DFT results

formula, symmetry, theory, DOS at the Fermi level (SOC included) [per eV per atom], binding energy per atom relative to free atoms (SOC included) [eV per atom]
Y2Ir3CuSi4, "P-4m2, no. 115", DFT (r2SCAN), 0.46, 5.95